First-principles data

According to DFT-r2SCAN, GaTi₄S₈ in #216 has an energy above hull of 0.0 meV/atom, a cohesive energy of 4.94 eV/atom, a states at Fermi level of 0.20 per eV per atom, an unenhanced Sommerfeld coefficient of 6.2 mJ/(mol K²) and a density of 3.44 g/cm³. At the PBEsol+DMFT level, a (100) slab of NbNiAs in #62 (6.2 Å slab) shows an electronic heat capacity coefficient γ of 6.780 mJ/(mol K²). At the DFT-r2SCAN level, ZnRuSbO₆ in #102 shows a vibrational entropy (50 K) of 7.2 J/(mol K), a vibrational entropy (100 K) of 34.2 J/(mol K), a vibrational entropy (200 K) of 99.9 J/(mol K), a vibrational entropy (298 K) of 159.3 J/(mol K), a vibrational entropy (600 K) of 292.5 J/(mol K) and a vibrational entropy (1000 K) of 401.4 J/(mol K). According to PBEsol+DMFT, the (010) surface of Fe3B4 in Immm (4.4 Å film) has an electronic heat capacity coefficient γ of 78.05 mJ/(mol K²).